Simulation summary

CsHSe [P21/m]; DFT (LDA); unit cell volume (6 atoms): 177.8 Å³